Calculated properties

β-ferrous sulfate
functional: DFT (r2SCAN)
ΔH_f: -1.47 eV atom⁻¹
measured: FeSO4 (phase not stated): formation enthalpy -928.4 kJ/mol (298 K)

VRh2Pt4 (space group C2/m)
functional: DFT (r2SCAN)
ΔH_f: -0.31 eV atom⁻¹

MnTl2Sb2S6 (space group C2/m)
functional: r²SCAN+rVV10
ΔH_f: -0.45 eV atom⁻¹

V2WHfSi4 (space group Pmm2)
functional: hybrid DFT (HSE06)
ΔH_f: -0.27 eV atom⁻¹